Simulation summary

compound, space group, method, remark, result
BaCuCr₂O₈ (barium copper chromium oxide), P-1, DFT-r2SCAN, -, Cu magnetic moment 0.67 Bohr magnetons
CdBr₂/SnSe₂ bilayer, -, r²SCAN+rVV10 with HSE06 band edges, this method failed a lab check: barrier for holes, valence band offset ΔEv (positive if lower in CdBr₂) 1.41 eV
Th-Cd compound Th₆Cd₇, Pbam, DFT-r2SCAN, -, average Bader volume of Th 29.5 Å^3; average Bader volume of Cd 24.1 Å^3
RbSrGaF6, P312, DFT-r2SCAN, -, Sr quadrupolar coupling constant CQ (absolute value) 70.4 MHz; position of the highest-frequency peak in the strontium NQR spectrum 11.7 MHz; electric field gradient Vzz at Ga 0.58 ×10²¹ V/m²; electric field gradient asymmetry η at the gallium nucleus 0.00; Ga quadrupolar coupling constant CQ (absolute value) 2.41 MHz; position of the highest-frequency peak in the gallium NQR spectrum 1.21 MHz
ScInTe₃ (scandium indium telluride), Cmc2₁, HSE06+D3, -, formation energy from the elements -0.9 eV/atom
Sr(VO)₂(PO₄)₂, Fdd2, the RPA on the spins' coupling (on r²SCAN+U's orbitals), too small to rank the orders, RPA energy difference ΔE = E(AFM) − E(FM) 0.0 meV per magnetic atom
Li₂TcO₄ (lithium technetium oxide), I-42d, r²SCAN shifted to the HSE06 gap, -, computed excess of the optical onset over the energy gap 0.00 eV; optical absorption edge at 10 μm⁻¹ (direct transitions only) 5.06 eV; direct optical absorption coefficient α at λ = 589 nm 5.2 per μm; theoretical maximum power conversion efficiency of a 0.5 μm thick solar cell from direct absorption 20.7 %
Rh3Bi12Cl2, Fddd, r²SCAN+rVV10, -, DOS at EF with SOC 0.14 per eV per atom
Ti-Pd-Au compound Ti₆Pd₅Au, Cmmm, DFT-r2SCAN, -, titanium 3d density of states at the Fermi energy per eV per titanium atom 1.13; palladium 4d density of states at the Fermi energy per eV per palladium atom 0.28; gold 5d density of states at the Fermi energy per eV per gold atom 0.16
NiIr₂F₉ (nickel iridium fluoride), P321, DFT-r2SCAN, -, mean atomic volume 13 Å^3/atom
ordered In₀.₂Al₀.₈Sb₀.₂As₀.₈, R3m, PET-OMAD-S (machine-learned potential), without LO-TO splitting, top zone-centre optical mode 363 cm^-1
Hf-Nb compound HfNb, Fd-3m, PBEsol+DMFT, -, max. long-lived d moment (PM state) 0.169 Bohr magnetons; maximum equal-time d-shell moment 1.761 Bohr magnetons; mass enhancement factor 1.068